We ran HSE06 on CsNaOs2O8 [P-3m1, No. 164] and found that its magnitude of the largest Os magnetic moment within atomic spheres is 0.32 Bohr magnetons and its magnitude of the largest O magnetic moment within atomic spheres is 0.11 Bohr magnetons.
We ran r2SCAN+U on BaFe2(P2O7)2 [C2/c, No. 15] (for T = 600 K) and found that its 100 × F_cubic/F_harmonic at classical thermal displacements is 18, its four-phonon scattering as a percentage of all scattering of heat-carrying phonons is 24 and its percentage of lattice thermal conductivity from wave-like tunnelling is 62.
When MgTiAg4 [Cmmm, No. 65] is calculated with r2SCAN+SOC, the ΔHf is -0.05 eV per atom.
When Ba2PdH6 [Cmce, No. 64] is calculated with HSE06, the calculated minimum direct energy gap is 2.56 eV and the calculated band gap including spin-orbit coupling is 2.51 eV.
We ran r²SCAN on Pt5Cu2Au [Pbam, No. 55] and found that its volume-specific absorption cross-section σ_abs/V of a small sphere in H₂O (400–700 nm) is 15 μm²/μm³ and its volume-specific absorption cross-section σ_abs/V of a small sphere in H₂O (700–1350 nm) is 2.7 μm²/μm³.
We ran r²SCAN on the (110) surface of Ca2Sn3O8 [C2/m] (ending in O over O and Ca) and found that its surface energy per unit area is 1.24 J/m².
We ran r2SCAN+SOC on substitutional Se on the S site (SeS) (site 3 of 4) in HfZr2TaS8 [C2/m, No. 12] (substituted fraction x = 1/16) (remark: doubtful: it includes the strain energy of another functional's geometry) and found that its substitution energy is 0.44 eV.
We ran r²SCAN on NaCl-type SrO and found that its bulk modulus K is 94 GPa. Measurements on SrO (Fm-3m) find a bulk modulus of 91 GPa.